formula	symmetry	system	functional	result
Sr4TiOsO8	Cmmm	-	r²SCAN	D(EF) with spin-orbit interaction 0.14 per eV per atom
IrZnIn2	P63/mmc	-	r²SCAN	Vzz at the Zn nucleus 12.1 ×10²¹ V/m²; (Vxx − Vyy)/Vzz at the Zn site 0.00; Zn quadrupolar coupling magnitude 35.8 MHz; position of the highest-frequency peak in the zinc NQR spectrum 10.7 MHz; Vzz at the In nucleus -6.15 ×10²¹ V/m²; (Vxx − Vyy)/Vzz at the In site 0.00
Ga5NAs4	Imm2	(100) surface, 3.8 Å film	r2SCAN+SOC	calculated electronic band gap 2.18 eV
MgAg2SiSe4	I-4	-	r2SCAN+rVV10	electron effective mass m* 0.17 m_e